Computed values

Q: What does r²SCAN with spin–orbit coupling give for negative charge carriers (e⁻) in Sr₂GeSe₂S₂ (space group Ama2)?
A: The Seebeck coefficient α for a doping density of 1e+18/cm³ at 600 K is -507 uV/K, the Seebeck coefficient α for a doping density of 1e+19/cm³ at 600 K is -311 uV/K and the Seebeck coefficient α for a doping density of 1e+20/cm³ at 600 K is -135 uV/K.

Q: What does r²SCAN with spin–orbit coupling give for Ge2As2Se5 (space group P-3m1) (remark: The undoped crystal's own electrons and holes change the coefficient by 10 μV/K or more up to 10¹⁹ per cm³ at 600 K and up to 10¹⁹ at 900 K, and the second set's often at heavier doping and lower temperature too. Those values hang on the gap, and on giving electrons and holes the same relaxation time. r2SCAN usually makes a gap too narrow. HSE06 gives these bands a gap of 0.70 eV)?
A: The intrinsic electrical conductivity in the a direction divided by the relaxation time at room temperature is 0.00038 ×10¹⁸ per Ω m s, the intrinsic electrical conductivity in the a direction divided by the relaxation time at 600 K is 0.15 ×10¹⁸ per Ω m s, the intrinsic electrical conductivity in the a direction divided by the relaxation time at 900 K is 1.3 ×10¹⁸ per Ω m s, the intrinsic σ/τ along c at room temperature is 8.9e-05 ×10¹⁸ per Ω m s, the intrinsic σ/τ along c at 600 K is 0.054 ×10¹⁸ per Ω m s and the intrinsic σ/τ along c at 900 K is 0.57 ×10¹⁸ per Ω m s.

Q: What does RS-DDH give for ordered Mg₀.₅Zn₀.₅Se (space group R3m) (-3.6% biaxial strain in the (0001) plane, other dimensions held)?
A: The calculated direct band gap is 3.148 eV.

Task: estimate the r²SCAN+rVV10 with HSE06 band edges result for F-43m AlSb(110) on R-3c Ba3W2O9(11-20).
Answer: VBO (AlSb relative to Ba₃W₂O₉) 0.72 eV and CBO (AlSb relative to Ba₃W₂O₉) -2.65 eV

Task: estimate the DFT (r2SCAN) result for PaUO₅ (space group C2/c).
Answer: electron density-of-states effective mass 4.8 m0, effective density of states in the conduction band at room temperature 2.6e+20 cm^-3, spacing of the two lowest conduction bands in the spin channel of the CBM 0.06 eV, hole density-of-states effective mass 39 m0, valence-band effective DOS at room temperature 6.2e+21 cm^-3 and valence-band separation E_v1 − E_v2 within the VBM spin channel 0.00 eV

Q: What does G0W0 from r²SCAN, with spin-orbit coupling where it matters, averaged at 300 K, over all directions give for Mg₂InSbTe₂ (space group Pmn2₁)?
A: The ⟨m_h*⟩ (G₀W₀) is 0.31 m0.

Q: What does DFT (r2SCAN) give for Mg₂Pd₈Si (space group Immm)?
A: The ratio of absorption cross-section to particle volume for a small sphere suspended in water at wavelengths of 400 to 700 nm is 20 μm²/μm³ and the ratio of absorption cross-section to particle volume for a small sphere suspended in water at wavelengths of 700 to 1350 nm is 4.9 μm²/μm³.

Q: What does DFT (r2SCAN) give for SrMg₁₀Zn₂ (space group Fmmm) (remark: metallic, and in good metals electrons carry most of the heat)?
A: The B/G is 1.57, the longitudinal acoustic velocity is 5.33 km s⁻¹, the v_t is 3.12 km s⁻¹, the v_m is 3.46 km s⁻¹, the Θ_D is 364 K and the glass limit of κ_lat is 0.80 W m⁻¹ K⁻¹.

Q: What does r²SCAN with spin–orbit coupling give for PdGeS₃ (space group C2/m) (remark: The undoped crystal's own electrons and holes change the coefficient by 10 μV/K or more up to 10¹⁸ per cm³ at 900 K, and the second set's often at heavier doping and lower temperature too. Those values hang on the gap, and on giving electrons and holes the same relaxation time. r2SCAN usually makes a gap too narrow)?
A: The intrinsic Seebeck coefficient at 900 K with DOS scattering is -559 uV/K.

Q: What does DFT (r2SCAN) give for ordered Sr₀.₂₅Ca₀.₇₅Cu (space group P3m1)?
A: The D(E) averaged from about 0.4 eV below to about 0.4 eV above E_F is 0.579 states/eV per atom.

Task: estimate the r²SCAN+rVV10 result for Ba5AuI5 (space group C2/m) (remark: may be too low, without LO-TO splitting).
Answer: highest phonon frequency ω_max 107 cm⁻¹

Task: estimate the DFT (PBEsol) result for W₂Ir₄CuNi (space group P4/nmm) (+3% biaxial strain in the (001) plane).
Answer: atomic volume 14.1 Å3/atom

Q: What does hybrid DFT (HSE06) give for interstitial O in amorphous Al2O3 (remark: this method missed its lab check; a learned potential made the glass; only 3 of 6 sites gave a value)?
A: The site-to-site standard deviation of the vertical transition level (-2 → -1) relative to the valence band maximum is 0.02 eV.

Q: What does r²SCAN+U give for LiMnW₂O₈ (space group C2/c)?
A: The net magnetization is 0.33 μB per atom.

Q: What does DFT (r2SCAN) give for AlIr₂O₆ (space group P321) (remark: the magnetic order is undecided)?
A: The highest magnetic moment on any atom is 0.46 μ_B, the saturation magnetic polarisation J_s is 0.00 T, the modulus of the electron spin polarization P(E_F) is 0.00 % and the energy advantage of parallel spin alignment over the best alternative arrangement is -3 meV per magnetic atom.

Q: What does DFT (r2SCAN) give for Ca₂Pd₃CuAl₄ (space group P4̄m2)?
A: The free-carrier plasma frequency is 5.27 eV, the root-mean-square Fermi velocity is 6.63 ×10⁵ m/s, the ρ_0λ product is 12.4 ×10⁻¹⁶ Ω m², the minimum plasma frequency is 4.23 eV, the maximum plasma frequency is 5.72 eV and the ρ_0λ along the best axis is 10.3 ×10⁻¹⁶ Ω m².

Task: estimate the r²SCAN+rVV10 result for the BaMoO₃(100)/Ba₂ZnO₃(001) interface (remark: this method failed a lab check: work of separation).
Answer: work per unit area to separate the interface into two free surfaces 2.36 J/m2

Task: estimate the DFT (r2SCAN) result for MnIrGa (space group P6̄2m).
Answer: Fermi-level DOS projected onto Mn 3d orbitals (per eV per Mn atom) 0.35, Fermi-level DOS projected onto Ir 5d orbitals (per eV per Ir atom) 0.33, Fermi-level DOS projected onto Ga 4s orbitals (per eV per Ga atom) 0.039 and Fermi-level DOS projected onto Ga 4p orbitals (per eV per Ga atom) 0.29

Q: What does hybrid DFT (HSE06) give for CaLaNi2Si4 (space group Amm2) (remark: without LO-TO splitting)?
A: The top zone-centre optical mode is 393 cm⁻¹.

Q: What does hybrid DFT (HSE06) give for OsIr₇ (space group Fm3̄m)?
A: The calculated band gap is 0.00 eV.

Q: What does r²SCAN with HSE06 band edges give for Sn vacancy in BiSnSbO6 (space group P312) (in the growth that favours it most) (remark: further charges may be stable)?
A: The E_f(q = +1, E_F = E_VBM) is 6.08 eV, the E_f(q = 0, E_F = E_VBM) is 6.73 eV, the E_f(q = -1, E_F = E_VBM) is 7.24 eV, the E_f(q = -2, E_F = E_VBM) is 8.18 eV and the E_f(q = -4, E_F = E_VBM) is 10.20 eV.

Task: estimate the r²SCAN+rVV10 result for glassy 77HfO₂·23TiO₂ (remark: a learned potential made the glass).
Answer: ρ 8.390 g/cm³, modulus of elasticity 146.527 GPa, mean cationic coordination number ⟨CN⟩ 6.310, mean bond distance 2.077 Å and energy of formation -3.638 eV/atom

Q: What does DFT (r2SCAN) give for WO₂(TeO₃) (space group Cc)?
A: The electron-polaron binding energy E_b is 237 meV, the dimensionless Fröhlich hole–phonon coupling constant is 2.46, the hole polaron stabilization energy is 188 meV and the average ħω_LO is 74 meV.

Task: estimate the r²SCAN with spin–orbit coupling result for ytterbium(II) iodide (space group P3̄m1) (remark: The undoped crystal's own electrons and holes change the coefficient by 10 μV/K or more up to 10¹⁹ per cm³ at 300 K, up to 10²¹ at 600 K and up to 10²¹ at 900 K, and the second set's often at heavier doping and lower temperature too. Those values, of which some even have their sign reversed, hang on the gap, and on giving electrons and holes the same relaxation time. r2SCAN usually makes a gap too narrow. HSE06 gives these bands a gap of 2.43 eV; The holes are so heavy that they may hop rather than move in bands, which the calculation assumes).
Answer: Seebeck coefficient S_a of the undoped material at room temperature -622 uV/K, Seebeck coefficient S_a of the undoped material at 600 K -331 uV/K, Seebeck coefficient S_a of the undoped material at 900 K -246 uV/K, thermoelectric power of the undoped crystal parallel to the c axis at room temperature -619 uV/K, thermoelectric power of the undoped crystal parallel to the c axis at 600 K -292 uV/K and thermoelectric power of the undoped crystal parallel to the c axis at 900 K -184 uV/K